DFT results

formula	symmetry	functional	remark	result
trigonal Rb2KCrI6	P-3m1, trigonal	SevenNet-l3i5 (machine-learned potential)	-	cell volume V 508.6 Å³; number of atoms in the cell 10
Co2ZrSi2	I4/mmm	PET-OMat-S (machine-learned potential)	-	cell volume V (10 atoms) 135.6 Å³
monoclinic RbAl2F7	P2/c, monoclinic	r2SCAN	-	cell volume V 252.8 Å³; number of formula units Z 2
high-temperature barium germanate	-	r2SCAN	-	cell volume V 341.4 Å³; number of formula units Z 4
hexagonal CrPd3Cu3	P6_3/m, hexagonal	r2SCAN	not the ground state	cell volume V (Z = 2) 189.7 Å³
Cd2B5O9At·H2O	P1	r2SCAN	-	cell volume V 215.2 Å³; number of formula units Z 1
monoclinic Sr2YBiO2Te3	Cm, monoclinic	HSE06	-	cell volume V (18 atoms) 503.9 Å³
tetragonal Sr3MgFe2O6	P4/mmm, tetragonal	LDA	-	cell volume V 150.0 Å³; number of formula units Z 1